| Compound | Space group | System | Theory | Remark | Result | experimental value |
|---|---|---|---|---|---|---|
| ZnSiO<sub>3</sub> | #4 | - | r²SCAN | - | high-frequency dielectric constant 2.69; lowest optical phonon frequency ω<sub>opt</sub>(Γ) 76 1/cm; top of the phonon spectrum at Γ with the LO–TO correction applied 1178 1/cm | - |
| tavorite-type LiCoSO<sub>4</sub>F | - | - | r²SCAN+U and HSE06 | - | high-frequency dielectric constant 2.55; ionic dielectric constant 4.00; refractive index 1.60; birefringence 0.039; R (below E<sub>g</sub>) 0.053; electronic polarisability 7.20 Å³ per formula unit | - |
| CoMgSr<sub>3</sub>O<sub>6</sub> | #15 | - | HSE06 | - | high-frequency dielectric constant 4.24; refractive index 2.06; birefringence 0.045; R (below E<sub>g</sub>) 0.120; electronic polarisability 17.5 Å³ per formula unit | - |
| TcK<sub>2</sub>CsBr<sub>8</sub> | #10 | - | r²SCAN+rVV10 shifted to the HSE06 gap | - | high-frequency dielectric constant 22.5; static electronic birefringence 5.716; optical anisotropy Δn (589 nm) 2.162; direct absorption edge (α = 1 μm⁻¹) 0.78 eV; theoretical absorption onset relative to the band gap 0.01 eV | - |
| BaTb2O4 | Pnma | - | HSE06 | - | high-frequency dielectric constant 3.87; refractive index 1.97; birefringence 0.031; R (below E<sub>g</sub>) 0.106; electronic polarisability 12.9 Å³ per formula unit | - |
| AgP<sub>2</sub>O<sub>6</sub> | #63 | - | HSE06 | - | high-frequency dielectric constant 3.72; refractive index 1.93; birefringence 0.465; R (below E<sub>g</sub>) 0.100; electronic polarisability 12.9 Å³ per formula unit | - |
| Cd<sub>3</sub>Mg<sub>2</sub>TeS<sub>4</sub> | #119 | - | HSE06 | - | high-frequency dielectric constant 4.99; refractive index 2.23; birefringence 0.039; R (below E<sub>g</sub>) 0.146; electronic polarisability 34.9 Å³ per formula unit | - |
| Cu2GaCrO4 | P-3m1 | - | HSE06 | - | high-frequency dielectric constant 5.20; refractive index 2.28; birefringence 0.260; R (below E<sub>g</sub>) 0.152; electronic polarisability 12.1 Å³ per formula unit | - |
| CoSr<sub>4</sub>O<sub>6</sub> | #167 | - | r²SCAN+U and HSE06 | - | high-frequency dielectric constant 4.41; ionic dielectric constant 11.1; refractive index 2.10; birefringence 0.045; R (below E<sub>g</sub>) 0.126; electronic polarisability 19.9 Å³ per formula unit | - |
| Ti<sub>2</sub>CaBa<sub>3</sub>O<sub>8</sub> | #164 | - | r²SCAN | has imaginary modes | high-frequency dielectric constant 3.68; refractive index 1.92; birefringence 0.104; R (below E<sub>g</sub>) 0.099; electronic polarisability 26.3 Å³ per formula unit; largest ω<sub>LO</sub> among the polar modes 896 1/cm | - |
| alpha-Cr<sub>2</sub>O<sub>3</sub> | - | structure relaxed with r2SCAN+D4 | HSE06 | on the structure from r²SCAN+D4 | high-frequency dielectric constant 5.27 | electronic permittivity 6.5 (from n squared) |
| AlGdO<sub>3</sub> | #167 | - | r²SCAN and HSE06 | - | high-frequency dielectric constant 4.00; ionic dielectric constant 25.3; refractive index 2.00; birefringence 0.036; R (below E<sub>g</sub>) 0.111; electronic polarisability 6.14 Å³ per formula unit | - |
| Ru<sub>4</sub>MgSr<sub>10</sub>O<sub>20</sub> | #87 | - | r²SCAN and HSE06 | - | high-frequency dielectric constant 15.7; ionic dielectric constant 16.0; refractive index 3.96; birefringence 2.504; R (below E<sub>g</sub>) 0.356; electronic polarisability 95.0 Å³ per formula unit | - |
| Al<sub>3</sub>CuP<sub>2</sub>Se<sub>2</sub> | #115 | - | r²SCAN | - | high-frequency dielectric constant 7.16; ionic dielectric constant 2.02; refractive index 2.68; birefringence 0.059; R (below E<sub>g</sub>) 0.208; electronic polarisability 27.1 Å³ per formula unit | - |
| ZnNd<sub>2</sub>BaO<sub>5</sub> | #140 | - | PBE+D3 | - | high-frequency dielectric constant 4.81 | - |
| SnAl<sub>2</sub>FeO<sub>6</sub> | #1 | - | HSE06 | - | high-frequency dielectric constant 3.69; refractive index 1.92; birefringence 0.059; R (below E<sub>g</sub>) 0.099; electronic polarisability 11.2 Å³ per formula unit | - |
| Mn<sub>3</sub>Mg<sub>2</sub>O<sub>8</sub> | #166 | - | r²SCAN+U and HSE06 | - | high-frequency dielectric constant 5.10; ionic dielectric constant 7.93; refractive index 2.26; birefringence 0.496; R (below E<sub>g</sub>) 0.149; electronic polarisability 18.2 Å³ per formula unit | - |
| CoC6O2N6H8 | C2/m | - | r²SCAN+rVV10 and HSE06 | has imaginary modes | high-frequency dielectric constant 2.63; ionic dielectric constant 1.29; refractive index 1.62; birefringence 0.331; R (below E<sub>g</sub>) 0.056; electronic polarisability 20.1 Å³ per formula unit | - |
| Ba2YScS5 | Cmc21 | - | HSE06 | - | high-frequency dielectric constant 5.18; refractive index 2.28; birefringence 0.096; R (below E<sub>g</sub>) 0.152; electronic polarisability 32.5 Å³ per formula unit | - |
| Cs<sub>3</sub>B<sub>13</sub>H<sub>16</sub> | #195 | - | r²SCAN | has imaginary modes | high-frequency dielectric constant 2.37; refractive index 1.54; birefringence 0.000; R (below E<sub>g</sub>) 0.045; electronic polarisability 35.7 Å³ per formula unit; largest ω<sub>LO</sub> among the polar modes 2625 1/cm | - |
| V<sub>4</sub>SrO<sub>8</sub> | #12 | - | r²SCAN+U and HSE06 | has imaginary modes | high-frequency dielectric constant 4.36; refractive index 2.09; birefringence 0.689; R (below E<sub>g</sub>) 0.124; electronic polarisability 22.3 Å³ per formula unit; largest ω<sub>LO</sub> among the polar modes 755 1/cm | - |
| CeRb<sub>3</sub>F<sub>6</sub> | #225 | - | r²SCAN+U and PBEsol+U | has imaginary modes | high-frequency dielectric constant 2.05; refractive index 1.43; birefringence 0.000; R (below E<sub>g</sub>) 0.031; electronic polarisability 14.6 Å³ per formula unit; largest ω<sub>LO</sub> among the polar modes 441 1/cm | - |
| CoAsO<sub>4</sub> | #109 | - | r²SCAN+U | - | high-frequency dielectric constant 5.85; ionic dielectric constant 7.84; refractive index 2.42; birefringence 0.212; R (below E<sub>g</sub>) 0.172; electronic polarisability 7.91 Å³ per formula unit | - |
| Li<sub>2</sub>GeVO<sub>5</sub> | #129 | - | HSE06 | - | high-frequency dielectric constant 3.32; refractive index 1.82; birefringence 0.072; R (below E<sub>g</sub>) 0.085; electronic polarisability 9.94 Å³ per formula unit | - |